- LaYO3 [R3c]: HSEsol calculated electronic band gap 5.71 eV
- Ru5Sr18TlNa6O36 [No. 147]: DFT (r2SCAN) calculated electronic band gap 0.07 eV